Calculated properties

orthorhombic La2Te2S in Cmc2_1, no. 36 by r2SCAN+rVV10 → minimum optical phonon frequency at q = 0 58 cm-1, highest Γ-point phonon frequency including LO–TO splitting 291 cm-1